{"compound": "tetragonal Cl₂F₄K₂Re", "space_group": "I4/mmm", "method": "r2SCAN", "highest magnetic moment on any atom [Bohr magnetons]": 1.42, "J_s [T]": 0.00, "energy gain of the FM state over the most stable alternative spin configuration [meV per magnetic atom]": -1}
{"compound": "orthorhombic FeN₂Y", "space_group": "Pnma", "method": "r2SCAN", "highest magnetic moment on any atom [Bohr magnetons]": 3.08, "J_s [T]": 0.00, "energy gain of the FM state over the most stable alternative spin configuration [meV per magnetic atom]": -352.1}
{"compound": "hexagonal BaLaO₂", "space_group": "P-6m2", "method": "r2SCAN", "highest magnetic moment on any atom [Bohr magnetons]": 0.21, "J_s [T]": 0.00, "unsigned degree of spin polarisation at E_F [%]": 0.00, "energy gain of the FM state over the most stable alternative spin configuration [meV per magnetic atom]": -16}
{"compound": "W2MoN5", "space_group": "Cmcm", "method": "r2SCAN", "highest magnetic moment on any atom [Bohr magnetons]": 0.24, "J_s [T]": 0.00, "unsigned degree of spin polarisation at E_F [%]": 0.00, "energy gain of the FM state over the most stable alternative spin configuration [meV per magnetic atom]": -5}
{"compound": "hexagonal N₂ScZr", "space_group": "P6₃/mmc", "method": "r2SCAN", "highest magnetic moment on any atom [Bohr magnetons]": 0.20, "J_s [T]": 0.00, "unsigned degree of spin polarisation at E_F [%]": 0.00, "energy gain of the FM state over the most stable alternative spin configuration [meV per magnetic atom]": -14}
{"compound": "CaNiMoO4(O2)", "space_group": "P212121", "method": "r2SCAN+U", "highest magnetic moment on any atom [Bohr magnetons]": 1.66, "J_s [T]": 0.00, "energy gain of the FM state over the most stable alternative spin configuration [meV per magnetic atom]": -2}
{"compound": "CuZnO2", "space_group": "C2/m", "method": "r2SCAN+U", "highest magnetic moment on any atom [Bohr magnetons]": 0.65, "J_s [T]": 0.00, "energy gain of the FM state over the most stable alternative spin configuration [meV per magnetic atom]": -9}
{"compound": "FeRh2", "space_group": "I4/mmm", "method": "r2SCAN", "highest magnetic moment on any atom [Bohr magnetons]": 3.20, "J_s [T]": 0.00, "unsigned degree of spin polarisation at E_F [%]": 0.00, "energy gain of the FM state over the most stable alternative spin configuration [meV per magnetic atom]": -124}